Simulation summary

Task: estimate the r2SCAN+rVV10 result for orthorhombic TiGe2(010) deposited on rhombohedral BaSnF6(11-20) (remark: this method failed a lab check: work of separation).
Answer: work of separation (WoS) 0.34 J m-2

Task: estimate the r2SCAN+rVV10 result for hexagonal Ru(10-10) deposited on β′-NbRu(111).
Answer: work of separation (WoS) 5.21 J m-2, shortest interfacial contact distance 2.47 angstrom and work function difference (Ru minus NbRu) 0.441 eV

Task: estimate the HSE06 result for MgBe2F6 (No. 15).
Answer: calculated electronic band gap 10.34 eV

Task: estimate the r2SCAN result for Ra2Mn3CuAs3Te (No. 129).
Answer: volume per atom 25.0 Å^3/atom

Task: estimate the r2SCAN result for Y6Pd5Sn (Cmmm).
Answer: wavelength of the reflectance dip 430 nm and dip reflectance 28 %

Q: What does OFR2 give for Ir3Co (Imm2) (spins up-up-down)?
A: The near-Fermi-level density of states (DOS, window half-width ≈ 0.4 eV) is 1.187 states/eV per atom, the spin polarisation near the Fermi level is -4.70 %, the largest single-site spin moment (m_max) is 1.787 μ_B and the energy referenced to the solution from a parallel initial spin alignment is 65.40 meV per Co atom.

Q: What does r2SCAN+rVV10 with HSE06 band edges give for a V_S center in Tl2SiS3 (No. 2) (site 2i at 0.13 0.51 0.23, in the growth that favours it most) (remark: further charges may be stable)?
A: The defect formation energy at the valence band maximum (q = +2) is -0.43 eV, the defect formation energy at the valence band maximum (q = +1) is 0.35 eV, the defect formation energy at the valence band maximum (q = 0) is 1.20 eV, the defect formation energy at the valence band maximum (q = -1) is 3.83 eV and the defect formation energy at the valence band maximum (q = -2) is 6.09 eV.

Task: estimate the PBEsol result for a S_C center (site 3 of 3) in TaNb5C6 (No. 164) (1 in 24) (remark: doubtful).
Answer: energy of substitution 0.41 eV

Q: What does r2SCAN+U give for FeCr2O4 (I41/amd)?
A: The highest phonon frequency ω_max is 686 1/cm, the mean vibrational frequency is 395 1/cm, the equivalent Debye temperature for the first phonon frequency moment is 758 K, the largest frequency gap in the phonon band structure is 0 1/cm, the ZPVE is 73.5 meV atom⁻¹ and the specific heat capacity at constant volume cV (T = 298 K) is 0.570 J/g·K.
Experimentally, FeCr2O4 (chromite, Fd-3m) has a Debye temperature of 695 K (from elastic constants).

Task: estimate the PET-OMat-S (machine-learned potential) result for HfZnBi (I4/mmm).
Answer: lowest zone-centre optic mode frequency (negative when imaginary) 57.34 1/cm

Q: What does r2SCAN's bands fitted to HSE06's (with spin-orbit coupling) give for sodium phosphanide (NaPH2) (No. 15)?
A: The energy gap Eg of the band structure used, at the HSE06+SOC level is 3.12 eV.

Task: estimate the r2SCAN+rVV10 result for rock-salt stannous selenide (No. 225) (remark: may be too low, without LO-TO splitting).
Answer: highest phonon frequency ω_max 171 1/cm

Q: What does r2SCAN+rVV10 give for amorphous zirconium aluminum titanium silicon oxide (Al/(Zr+Al+Ti+Si) = 0.27, Ti/(Zr+Al+Ti+Si) = 0.21, Si/(Zr+Al+Ti+Si) = 0.17) (remark: a learned potential made the glass)?
A: The mass density is 4.01 g/cm3.

Task: estimate the r2SCAN result for YSi5 (P-3m1).
Answer: ρ 3.20 g/cm3, energy relative to competing phases 70 meV atom⁻¹, cohesive energy 4.83 eV per atom and electronic DOS g(EF) 0.25 per eV per atom

Task: estimate the r2SCAN result for Nb3V3Sb2 (No. 25).
Answer: reflectance (λ = 450 nm) 57 %, reflectance (λ = 550 nm) 60 %, reflectance (λ = 633 nm) 61 % and reflectance (λ = 650 nm) 61 %

Q: What does r2SCAN+U give for CaFe2Sb2(PO4)5(SO4) (P1)?
A: The volume per atom is 12.8 Å^3/atom.